At the r2SCAN+rVV10 level, C₁₂H₁₀Li₂O₆ (C2/c) shows an entropy of lattice vibrations at 50 K of 33 J/(mol K), an entropy of lattice vibrations at 100 K of 90 J/(mol K), an entropy of lattice vibrations at 200 K of 210 J/(mol K), an entropy of lattice vibrations at 298 K of 318 J/(mol K), an entropy of lattice vibrations at 600 K of 603 J/(mol K) and an entropy of lattice vibrations at 1000 K of 885 J/(mol K).
At the DFT (r2SCAN) level, Al4 La2 Ni1 Pt3 (P4̄m2) shows an energy above the convex hull of 45 meV/atom, an energy of cohesion of 5.44 eV per atom, a DOS(EF) of 0.74 per eV per atom, a band value of the electronic specific heat coefficient of 17.4 mJ/(mol K²), a ρ_calc of 8.94 g cm⁻³ and a formation energy per atom including spin-orbit coupling of -1.041 eV per atom.
At the DFT (r2SCAN) level, Ag6MgF8 (R-3) shows a molar heat capacity at constant volume at 50 K of 129 J/(mol K), a molar heat capacity at constant volume at 100 K of 230 J/(mol K), a molar heat capacity at constant volume at 200 K of 315 J/(mol K), a molar heat capacity at constant volume at 298 K of 344 J/(mol K), a molar heat capacity at constant volume at 600 K of 366 J/(mol K) and a molar heat capacity at constant volume at 1000 K of 370 J/(mol K).
At the DFT (r2SCAN) level, FeAs2 (Pnnm) shows a wavenumber of the lowest-lying optical phonon at the Brillouin zone centre (negative if imaginary) of 134.0 cm⁻¹, an average linear thermal expansion coefficient at 300 K of 7.658 ppm/K, a Grüneisen parameter at 300 K of 1.387, a CP(T = 300 K) of 67.92 J/(mol K) and a S at 298.15 K of 75.48 J/(mol K). As measured, FeAs2 (Pnnm) has a heat capacity of 17.8 cal/(mol K) (single crystal, 283 to 373 K, constant value given for the temperature range) and a standard entropy of 80.06 J/(mol K) (loellingite, 298 K).
According to DFT (r2SCAN), In1 La2 Ni4 Sn3 (P4̄m2) has an energy above the convex hull of 0.0 meV/atom, an energy of cohesion of 4.41 eV per atom, a DOS(EF) of 0.70 per eV per atom, a band value of the electronic specific heat coefficient of 16.5 mJ/(mol K²), a ρ_calc of 8.03 g cm⁻³ and a formation energy per atom including spin-orbit coupling of -0.547 eV per atom.
At the DFT (r2SCAN) level, Ca4 Cd1 Hg1 Pb2 (R3̄m) shows an energy above the convex hull of 0.0 meV/atom, an energy of cohesion of 2.58 eV per atom, a DOS(EF) of 0.12 per eV per atom, a band value of the electronic specific heat coefficient of 2.24 mJ/(mol K²), a ρ_calc of 6.46 g cm⁻³ and a formation energy per atom including spin-orbit coupling of -0.671 eV per atom.
At the DFT (r2SCAN) level, ScTiTa2C4 (P2/m) shows an energy above the convex hull of 14 meV/atom, an energy of cohesion of 7.75 eV per atom, a DOS(EF) of 0.20 per eV per atom, a band value of the electronic specific heat coefficient of 3.84 mJ/(mol K²), a ρ_calc of 9.37 g cm⁻³ and a formation energy per atom including spin-orbit coupling of -0.858 eV per atom.
At the DFT (r2SCAN) level, P2 S6 Sr2 (P2₁/c) shows a molar heat capacity at constant volume at 50 K of 63 J/(mol K), a molar heat capacity at constant volume at 100 K of 129 J/(mol K), a molar heat capacity at constant volume at 200 K of 189 J/(mol K), a molar heat capacity at constant volume at 298 K of 215 J/(mol K), a molar heat capacity at constant volume at 600 K of 239 J/(mol K) and a molar heat capacity at constant volume at 1000 K of 246 J/(mol K).